[r2SCAN+rVV10] C17H38N4O3 (P1): electron density of states mass = 8.5 m_e, effective density of conduction states at 300 K = 6.3e+20 per cm³, distance to the next conduction band = 0.21 eV, hole mass = 14 m_e, hole density of states mass = 11 m_e, effective density of valence states at 300 K = 8.8e+20 per cm³
[DFT-HSE06] β-gallium oxide (No. 12), defect pair of a F dopant on an O site and a C dopant on an O site (remark: C_O–F_O(+5) may not be converged; the host may rearrange around C_O–F_O(+3)): transition level above valence band (+5/+3) = 1.88 eV, transition level below conduction band (+5/+3) = 2.30 eV
[r2SCAN + spin-orbit coupling] BaMg5Sb4 (No. 164) (remark: The undoped crystal's own electrons and holes change the coefficient by 10 μV/K or more up to 10¹⁸ per cm³ at 600 K and up to 10¹⁹ at 900 K, and the second set's often at heavier doping and lower temperature too. Those values, of which some even have their sign reversed, hang on the gap, and on giving electrons and holes the same relaxation time. r2SCAN usually makes a gap too narrow. HSE06 gives these bands a gap of 0.65 eV): undoped conductivity over relaxation time (a, 300 K) = 1.7e-05 ×10¹⁸ per Ω m s, undoped conductivity over relaxation time (a, 600 K) = 0.017 ×10¹⁸ per Ω m s, undoped conductivity over relaxation time (a, 900 K) = 0.23 ×10¹⁸ per Ω m s, undoped conductivity over relaxation time (c, 300 K) = 2.4e-05 ×10¹⁸ per Ω m s, undoped conductivity over relaxation time (c, 600 K) = 0.018 ×10¹⁸ per Ω m s, undoped conductivity over relaxation time (c, 900 K) = 0.19 ×10¹⁸ per Ω m s
[r2SCAN+rVV10 with HSE06 band edges] Pa-3 PtP2(100) on Im-3 IrP3(100): valence offset (film less substrate) = -1.16 eV, conduction offset (film less substrate) = -0.101 eV
[DFT-r2SCAN] Ca8RhZn2 (No. 12): resistivity times mean free path along worst axis = 27.5 ×10⁻¹⁶ Ω m²
[DFT-r2SCAN] Ba2Pd6AlB (R-3m): interband ε2 (0.5 eV) = 33, interband ε2 (0.75 eV) = 23, interband ε2 (1 eV) = 24, interband ε2 (1.25 eV) = 24, interband ε2 (1.5 eV) = 15, interband ε2 (2 eV) = 19
[DFT-r2SCAN] In4Ga3P5As2 (No. 160): density = 5.875 g/cm³, mean distance to the nearest neighbour = 2.649 Å, lattice constant a = 3.797 Å, lattice constant c = 66.08 Å, mean distance from the As site to its 6 nearest neighbours = 2.796 Å
[DFT-r2SCAN] ZrNi15Sb4 (No. 123): states at the Fermi level = 0.76 per eV per atom
[CHGNet 0.3.0 (machine-learned potential)] Nb3Mo13 (No. 38): volume = 16.3 Å³/atom
[G0W0@r2SCAN] perovskite rubidium cobalt fluoride, geometry optimized at the r²SCAN+U level (remark: by VASP): computed band gap = 5.83 eV
[r2SCAN+rVV10 with HSE06 band edges] K3Na2SnP3 (Cmce), Sb on Sn's site, in the growth that favours it most: formation energy with Fermi level in mid gap = 1.09 eV
[DFT-r2SCAN] Y4AuAl3 (No. 123): bulk modulus = 71 GPa